First-principles data

We ran G0W0@r2SCAN, with spin-orbit coupling where it matters, averaged at 300 K, over all directions on GaAlO₃ [R3̄] and found that its avg. mh* at the G0W0 level is 1.92 m_e.